Computed values

Crystal, Symmetry, Functional, Result
MgGa12Al6, R-3, DFT-r2SCAN, mean Bader basin volume (Mg) 6.3 Å³; mean Bader basin volume (Ga) 19.3 Å³; mean Bader basin volume (Al) 14.3 Å³
Y4Rh2Ir, R-3m, DFT-r2SCAN, mean Bader basin volume (Y) 16.4 Å³; mean Bader basin volume (Rh) 32.5 Å³; mean Bader basin volume (Ir) 27.5 Å³
orthorhombic Ir1 Mn3, Pmmn, DFT-r2SCAN, mean Bader basin volume (Mn) 11.7 Å³; mean Bader basin volume (Ir) 21.7 Å³
monoclinic Ag1 Bi2 F8, C2/m, DFT-r2SCAN, mean Bader basin volume (Ag) 15.5 Å³; mean Bader basin volume (Bi) 16.6 Å³; mean Bader basin volume (F) 13.1 Å³
ErAuPb, F-43m, DFT-r2SCAN, mean Bader basin volume (Er) 17.4 Å³; mean Bader basin volume (Au) 28.5 Å³; mean Bader basin volume (Pb) 30.6 Å³
orthorhombic Ir1 Si3 V12, Pmmm, DFT-r2SCAN, mean Bader basin volume (V) 11.0 Å³; mean Bader basin volume (Ir) 21.8 Å³; mean Bader basin volume (Si) 17.7 Å³
triclinic Mn5 O24 P6 Ti1, P1, r²SCAN+U, mean Bader basin volume (Mn) 9.1 Å³; mean Bader basin volume (Ti) 6.7 Å³; mean Bader basin volume (P) 2.8 Å³; mean Bader basin volume (O) 15.2 Å³
tetragonal Al2 Fe9 Nb1, P4/mmm, DFT-r2SCAN, mean Bader basin volume (Nb) 13.8 Å³; mean Bader basin volume (Fe) 13.4 Å³; mean Bader basin volume (Al) 7.1 Å³
rhombohedral Cs4 Sc1 Se8 Y3, R3̄m, r²SCAN+rVV10, mean Bader basin volume (Cs) 36.2 Å³; mean Bader basin volume (Y) 15.3 Å³; mean Bader basin volume (Sc) 11.4 Å³; mean Bader basin volume (Se) 37.1 Å³
orthorhombic As1 Ga3 V12, Pmmm, DFT-r2SCAN, mean Bader basin volume (V) 12.1 Å³; mean Bader basin volume (Ga) 17.2 Å³; mean Bader basin volume (As) 18.7 Å³
Sr5Ge2Bi2, Cmce, r²SCAN+rVV10, mean Bader basin volume (Sr) 22.3 Å³; mean Bader basin volume (Ge) 43.3 Å³; mean Bader basin volume (Bi) 56.9 Å³
cubic Cu1 Mn1 Rh1 Sn1, F4̄3m, DFT-r2SCAN, mean Bader basin volume (Mn) 11.5 Å³; mean Bader basin volume (Rh) 18.7 Å³; mean Bader basin volume (Cu) 13.1 Å³; mean Bader basin volume (Sn) 17.1 Å³
hexagonal Ba1 Ga3, P6₃/mmc, DFT-r2SCAN, mean Bader basin volume (Ba) 29.3 Å³; mean Bader basin volume (Ga) 25.0 Å³
triclinic Cu(C₂SO₄F₃)₂·4H₂O, P1̄, r²SCAN+U+rVV10, mean Bader basin volume (Cu) 9.5 Å³; mean Bader basin volume (H) 1.9 Å³; mean Bader basin volume (C) 4.2 Å³; mean Bader basin volume (S) 5.4 Å³; mean Bader basin volume (O) 16.8 Å³; mean Bader basin volume (F) 14.8 Å³
trigonal At6 V1 Zr1, P3̄1m, r²SCAN+rVV10, mean Bader basin volume (Zr) 15.1 Å³; mean Bader basin volume (V) 13.4 Å³; mean Bader basin volume (At) 48.7 Å³
Cs5Re2N6, C2/c, r²SCAN+rVV10, mean Bader basin volume (Cs) 35.3 Å³; mean Bader basin volume (Re) 14.6 Å³; mean Bader basin volume (N) 19.5 Å³